Compound	Method	Remark	Harmonic Allen-Feldman heat conductivity at 300 K [W/m·K]	Thermal diffusivity (300 K) [mm²/s]
amorphous Si59N36H5 at 2.569 g/cm³	r²SCAN+rVV10	a learned potential made the glass; this method failed its lab check; its conductivities tend to be low	0.909	0.484
amorphous 70.1ZnO–18.8Ga2O3–11Al2O3 (mol%)	r²SCAN+rVV10	a learned potential made the glass; this method failed its lab check; its conductivities tend to be low	0.757	0.293
a-C57H43 (mass density 2.481 g cm⁻³)	r²SCAN+rVV10	a learned potential made the glass; the glass is under strong stress; this method failed its lab check; its conductivities tend to be low	1.57	0.797
a-C82Si18 (mass density 2.303 g cm⁻³)	r²SCAN+rVV10	a learned potential made the glass; this method failed its lab check; its conductivities tend to be low	1.24	0.696
a-As20Ge14Se66	r²SCAN+rVV10	a learned potential made the glass; this method failed its lab check; its conductivities tend to be low	0.140	0.109
amorphous B74H18N8 at 2.446 g/cm³	r²SCAN+rVV10	a learned potential made the glass; the glass is under strong stress; this method failed its lab check; its conductivities tend to be low	1.54	0.584
amorphous In10Ge5S85	r²SCAN+rVV10	a learned potential made the glass; this method failed its lab check; its conductivities tend to be low	0.170	0.123
amorphous 94.2SiO2–5.8Al2O3 (mol%)	r²SCAN+rVV10	a learned potential made the glass; this method failed its lab check; its conductivities tend to be low	0.946	0.563
amorphous 44.2La2O3–32.7Nb2O5–23BaO (mol%)	r²SCAN+rVV10	a learned potential made the glass; this method failed its lab check; its conductivities tend to be low	0.645	0.310
amorphous 61Al2O3–27La2O3–12Nb2O5 (mol%)	r²SCAN+rVV10	a learned potential made the glass; this method failed its lab check; its conductivities tend to be low	0.921	0.401
a-Si9Te62Se29	r²SCAN+rVV10	a learned potential made the glass; this method failed its lab check; its conductivities tend to be low	0.129	0.111
amorphous Si67La20Al13 oxide	r²SCAN+rVV10	a learned potential made the glass; this method failed its lab check; its conductivities tend to be low	0.737	0.401
amorphous 55.8HfO2–16.3Al2O3–27.9SiO2 (mol%)	r²SCAN+rVV10	a learned potential made the glass; this method failed its lab check; its conductivities tend to be low	0.765	0.327
amorphous 93ZrO2–7HfO2 (mol%)	r²SCAN+rVV10	a learned potential made the glass; this method failed its lab check; its conductivities tend to be low	1.04	0.407
amorphous 50.4Ta2O5–36.1GeO2–13.5BaO (mol%)	r²SCAN+rVV10	a learned potential made the glass; this method failed its lab check; its conductivities tend to be low	0.612	0.287
amorphous 47.8HfO2–43.5ZrO2–8.7Y2O3 (mol%)	r²SCAN+rVV10	a learned potential made the glass; this method failed its lab check; its conductivities tend to be low	0.907	0.359
a-Sb30Te70	r²SCAN+rVV10	a learned potential made the glass; this method failed its lab check; its conductivities tend to be low	0.161	0.141
amorphous 59.5Ta2O5–16.2Nb2O5–19.8ZrO2–4.5La2O3 (mol%)	r²SCAN+rVV10	a learned potential made the glass; this method failed its lab check; its conductivities tend to be low	0.717	0.321
amorphous 36.6Al2O3–47.3ZrO2–16La2O3 (mol%)	r²SCAN+rVV10	a learned potential made the glass; this method failed its lab check; its conductivities tend to be low	0.912	0.391
a-Ge16Sb16Se68	r²SCAN+rVV10	a learned potential made the glass; this method failed its lab check; its conductivities tend to be low	0.136	0.107
amorphous Hf74Y15Si11 oxynitride with 20% N	r²SCAN+rVV10	a learned potential made the glass; this method failed its lab check; its conductivities tend to be low	0.767	0.317
amorphous Sn75W13In12 oxide	r²SCAN+rVV10	a learned potential made the glass; this method failed its lab check; its conductivities tend to be low	0.741	0.310
a-Al0.75Hf0.25O1.349N0.184	r²SCAN+rVV10	a learned potential made the glass; this method failed its lab check; its conductivities tend to be low	1.04	0.421
amorphous 61.9HfO2–19Al2O3–19ZrO2 (mol%)	r²SCAN+rVV10	a learned potential made the glass; this method failed its lab check; its conductivities tend to be low	0.863	0.344
amorphous 27.4Y2O3–54.8ZrO2–17.8HfO2 (mol%)	r²SCAN+rVV10	a learned potential made the glass; this method failed its lab check; its conductivities tend to be low	0.954	0.386
a-Hf0.87Si0.13O1.195N0.537	r²SCAN+rVV10	a learned potential made the glass; this method failed its lab check; its conductivities tend to be low	0.789	0.320
a-As43Te32Se25	r²SCAN+rVV10	a learned potential made the glass; this method failed its lab check; its conductivities tend to be low	0.132	0.102
a-Ge38S38Te24	r²SCAN+rVV10	a learned potential made the glass; this method failed its lab check; its conductivities tend to be low	0.166	0.125
a-Sb42As19Se39	r²SCAN+rVV10	a learned potential made the glass; this method failed its lab check; its conductivities tend to be low	0.169	0.126
amorphous 39.9La2O3–60.1TiO2 (mol%)	r²SCAN+rVV10	a learned potential made the glass; this method failed its lab check; its conductivities tend to be low	0.763	0.334
amorphous Ge15Te45Se40	r²SCAN+rVV10	a learned potential made the glass; this method failed its lab check; its conductivities tend to be low	0.127	0.106
a-Ge17Se55S28	r²SCAN+rVV10	a learned potential made the glass; this method failed its lab check; its conductivities tend to be low	0.127	0.0996